Simulation summary

When C22H24S4 [P-1, triclinic] is calculated with r2SCAN+D3(BJ), the formation energy is -0.09 eV/atom.
We ran r²SCAN on LuBi2O4Cl [P4/mmm, tetragonal] and found that its abs(C_Q) for Bi is 279 MHz, its highest nuclear quadrupole resonance frequency of bismuth is 46.5 MHz, its EFG V_zz (O) is 5.87 ×10²¹ V/m², its O quadrupolar asymmetry parameter η_Q is 0.98, its abs(C_Q) for O is 3.64 MHz and its highest nuclear quadrupole resonance frequency of oxygen is 0.965 MHz.
We ran r2SCAN+SOC on p-type conduction in Cs3PtH5 [P4/mbm, tetragonal] and found that its maximum power factor divided by relaxation time at 300 K is 3.5 ×10¹⁰ W/(m K² s), its maximum power factor divided by relaxation time at 600 K is 9.2 ×10¹⁰ W/(m K² s) and its maximum power factor divided by relaxation time at 900 K is 15 ×10¹⁰ W/(m K² s).
We ran r²SCAN on 155Gd Mössbauer spectroscopy of GdZn3As3 [P6_3/mmc, hexagonal] and found that its isomer shift δ at the Gd site referred to a source embedded in SmPd3 is 0.57 mm/s, its Gd Mössbauer quadrupole coupling constant e²qQ is 1.86 mm/s, its EFG V_zz (Gd) is 4.23 ×10²¹ V/m² and its Gd quadrupolar asymmetry parameter η_Q is 0.03.
We ran PBEsol+DMFT at 600 K with a fixed double counting, paramagnetic on Zr2Nb4Mn7 [R-3m] (double counting: fixed, bands: pbesol, kelvin: 600) and found that its calculated paramagnetic-phase band gap from dynamical mean-field theory is 0.0 eV, its DMFT mass enhancement is 1.57, its Sommerfeld constant per formula unit calculated within DMFT is 66.0 mJ/(mol K²), its maximum persistent local magnetic moment along one axis in the paramagnetic state (DMFT) is 0.66 μ_B and its maximum DMFT instantaneous local moment √⟨m_z²⟩ is 2.15 μ_B.
We ran HSE on Hf6ZrTi2 (11-20) [P6/mmm, hexagonal] (slab thickness = 9.7 Å) and found that its calculated E_gap is 0.00 eV.
When Na2PbPuTe4 [P2/m, monoclinic] is calculated with r2SCAN+rVV10, the electron density-of-states effective mass is 9.1 m_0, the N_c at 300 K is 6.9e+20 cm⁻³, the separation between the lowest conduction band and the next one of the same spin is 0.01 eV, the hole effective mass is 0.62 m_0, the valence-band density-of-states effective mass is 0.77 m_0 and the hole effective density of states (Nv) at 300 K is 1.7e+19 cm⁻³.
We ran r2SCAN+rVV10 shifted to the HSE06 gap on GdTeI [Pmmn] and found that its calculated offset of the absorption onset above the band gap is 0.34 eV, its direct absorption edge (α = 10 μm⁻¹) is 2.75 eV, its optical absorption coefficient for vertical transitions at a wavelength of 589 nm is 0.00 per μm and its ideal PCE at 0.5 μm absorber thickness (direct transitions only) is 11.4 %.
When P6222 CrSi2(10-10) on Fm-3m Xe(110) is calculated with r2SCAN+rVV10, the d_min (film–substrate) is 2.80 Å.
We ran r²SCAN on Ni3Pt [Cmcm, orthorhombic] and found that its calculated SOC-corrected band gap is 0.00 eV.
When Cu2MoO4 [C2/c, monoclinic] is calculated with r2SCAN+rVV10, the calculated E_gap is 1.40 eV.
When Ca2YPaSb4 [P2/m] is calculated with r2SCAN+rVV10, the EFG V_zz (Y) is 0.78 ×10²¹ V/m² and the Y quadrupolar asymmetry parameter η_Q is 0.75.
We ran r²SCAN on TlTaF6 [R-3m] (remark: without LO-TO splitting) and found that its highest phonon wavenumber at q = 0 (without LO–TO splitting) is 687 cm^-1.
When Ba2Cu2ThSe5 [C2/m, monoclinic] is calculated with r2SCAN+rVV10, the formation energy relative to the convex hull is 0.0 meV/atom, the cohesive energy per atom is 4.94 eV/atom, the crystal density is 6.50 g cm⁻³ and the ΔE_f with SOC is -1.680 eV/atom.
We ran r2SCAN+rVV10 on GeSiSe3 [P-31m, trigonal] (evaluated at temperature T = 600 K) (remark: metallic, and in good metals electrons carry most of the heat; the lattice part leaves out scattering by electrons, so may be too high) and found that its a-axis lattice thermal conductivity of a single 100 nm grain is 1.4 W m-1 K-1, its grain-interior phonon thermal conductivity parallel to b at 100 nm grain size is 1.4 W m-1 K-1 and its κ_L ∥ c (within one 100 nm grain) is 0.42 W m-1 K-1.
We ran r2SCAN+U on ZnMnFe4O8 [F-43m] and found that its magnetic moment per atom is 1.07 Bohr magnetons per atom. Measurements on Mn0.5Zn0.5Fe2O4 (alloy, spinel, Fd-3m) find a saturation moment per atom of 1 μB.
We ran r2SCAN+U on Rb2PuO3 [C2/m, monoclinic] and found that its formation energy relative to the convex hull is 0.0 meV/atom and its crystal density is 6.77 g cm⁻³.
We ran r2SCAN+rVV10 with HSE06 band edges on Pm-3m SrTiO3(100) on I4/m Ba2CaWO6(110) and found that its valence band offset ΔE_v (positive if lower in Ba2CaWO6) is 0.43 eV and its conduction band offset ΔE_c (positive if lower in Ba2CaWO6) is -0.48 eV.
When Ti10GeSb6 [P-31m, trigonal] is calculated with r²SCAN, the ε_1 at 633 nm is 0.20 and the ε_2 at 633 nm is 17.
When Cu2BeSiS4 [I-42m, tetragonal] (evaluated at temperature T = 300 K) is calculated with r²SCAN, the third-order anharmonic force in classically sampled thermal configurations as a percent of the harmonic force is 18, the 4ph percentage of the scattering rate of heat-carrying modes is 11 and the percentage contribution of tunneling to thermal conductivity is 2.
When La4Te3S4 [C2/m, monoclinic] is calculated with r2SCAN+rVV10, the La 5d PDOS per atom integrated over occupied states is 1.8, the La 4f PDOS per atom integrated over occupied states is 0.2, the La 4f-band center vs. VBM (occupied states) is -1.18 eV, the Te 5s PDOS per atom integrated over occupied states is 1.8, the Te 5s-band center vs. VBM (occupied states) is -9.81 eV and the Te 5p PDOS per atom integrated over occupied states is 4.4.
We ran r2SCAN+rVV10 on La3IrBiO [P2_1/m, monoclinic] and found that its cell volume per atom is 29.3 Å^3/atom.
When CuAuSbTe [R-3m, rhombohedral] is calculated with r²SCAN, the Cu 3d PDOS at E_F (states/eV/Cu atom) is 0.25, the Au 5d PDOS at E_F (states/eV/Au atom) is 0.11, the Sb 5s PDOS at E_F (states/eV/Sb atom) is 0.036, the Sb 5p PDOS at E_F (states/eV/Sb atom) is 0.60, the Te 5s PDOS at E_F (states/eV/Te atom) is 0.015 and the Te 5p PDOS at E_F (states/eV/Te atom) is 0.68.
When Hf4ZrIn [C2/m, monoclinic] is calculated with r²SCAN, the ρλ along the worst axis is 16.7 ×10⁻¹⁶ Ω m².
We ran r²SCAN on β-CdP2 [P4_32_12, tetragonal] and found that its highest polar LO phonon frequency is 468 cm^-1.
We ran r2SCAN+rVV10 on K2VP2S7 [C2/m, monoclinic] and found that its distance between the nearest phosphorus and sulfur atoms is 1.98 Å, its distance between the nearest vanadium and sulfur atoms is 2.41 Å and its distance between the nearest potassium and sulfur atoms is 3.17 Å.
We ran r2SCAN+U on MnSc2SnO6 [R3, rhombohedral] and found that its phonon free energy at 50 K is 65 meV/atom, its phonon free energy at 100 K is 64 meV/atom, its phonon free energy at 200 K is 57 meV/atom, its phonon free energy at 298 K is 42 meV/atom, its phonon free energy at 600 K is -41 meV/atom and its phonon free energy at 1000 K is -206 meV/atom.
We ran GGA-PBEsol on LaGaH4F2 [I4/mmm, tetragonal] (remark: doubtful) and found that its mean nearest-neighbor separation is 1.851 Å and its lattice constant a is 5.636 Å.
When Y10Ga3As3 [P-62m] is calculated with MACE-MPA-0 (machine-learned potential), the single-crystal elastic constant C44 is 37.54 GPa and the Poisson's ratio (Voigt–Reuss–Hill average) is 0.239.
When Na2BiInTe4 [P2/m, monoclinic] is calculated with r2SCAN+rVV10, the Bi 6s PDOS per atom integrated over occupied states is 2.0, the Bi 6s-band center vs. VBM (occupied states) is -10.28 eV, the Bi 6p PDOS per atom integrated over occupied states is 2.5, the In 5s PDOS per atom integrated over occupied states is 1.1, the In 5s-band center vs. VBM (occupied states) is -5.45 eV and the In 5p PDOS per atom integrated over occupied states is 1.7.
We ran r²SCAN on TaRhPd2 [P4/mmm] and found that its ⟨V_Bader⟩(Ta) is 12.8 Å3, its ⟨V_Bader⟩(Rh) is 16.0 Å3 and its ⟨V_Bader⟩(Pd) is 15.5 Å3.
When Hf2Co2Cu [Immm] is calculated with r2SCAN+SOC, the Hf orbital moment for magnetization along the c axis is -0.002 μ_B, the Co orbital moment for magnetization along the c axis is 0.045 μ_B, the orbital moment μ_L of Hf for spins parallel to the a axis is -0.005 μ_B and the orbital moment μ_L of Co for spins parallel to the a axis is 0.037 μ_B.